Calculated properties

1. Cu3Ni5K (#143): DFT-r2SCAN cell volume (Z = 3) 450.9 Å³
2. FeZr2Ge (#11): DFT-HSE06 (remark: doubtful: it relaxed to a cell whose proportions differ from the given one's by over 8%) volume of the conventional unit cell (8 atoms) 141.0 Å³
3. InCrF6 (R-3): r²SCAN+U unit cell volume (hexagonal axes, Z = 3) 313.4 Å³, volume per atom 13.06 Å³
4. MgZnSe2 (R3m): PET-OMAD-S+D3(BJ) (machine-learned potential) conventional cell volume (hexagonal axes, 12 atoms) 281.1 Å³
5. Cr3AlMn2Se8 (#166): DFT-r2SCAN cell volume V (hexagonal axes) 910.6 Å³, number of formula units Z 3
6. PdFe2Br6Cl2 (#147): r²SCAN+U+rVV10 unit cell volume (11 atoms) 331.0 Å³
7. C5H8O4Se3 (#1): r²SCAN+D3 cell volume V 253.0 Å³, number of atoms in the cell 20
8. WCu4 (I4/mmm): r²SCAN+SOC volume of the conventional unit cell (Z = 2) 124.1 Å³
9. theta-CuAl2 (#140): DFT (LDA) cell volume 168.0 Å³, number of atoms in the cell 12, volume per atom 14.00 Å³
10. ReMo3S8 (#187): PBE+D3(BJ) unit cell volume (12 atoms) 205.4 Å³, volume per atom 17.12 Å³
11. RuSi4 (R-3m): DFT-r2SCAN unit cell volume (hexagonal axes) 240.2 Å³, number of formula units Z 3, volume per atom 16.01 Å³
12. NbRaO3 (#63): r²SCAN+rVV10 volume of the conventional unit cell (80 atoms) 1149 Å³, volume per atom 14.36 Å³